According to PET-OMat-S (machine-learned potential), KBeSb in #194 has a second-order elastic constant C44 of 12.89 GPa, a polycrystalline Poisson's ratio ν (Hill average) of 0.211, a polycrystalline longitudinal sound velocity of 4.335 km/s, a S-wave velocity of the polycrystalline material of 2.624 km/s and a Debye temperature from elastic constants of 284.0 K. At the PET-OMat-S+D3(BJ) (machine-learned potential) level, BiInS3 in #160 shows a second-order elastic constant C44 of 13.33 GPa and a polycrystalline Poisson's ratio ν (Hill average) of 0.319.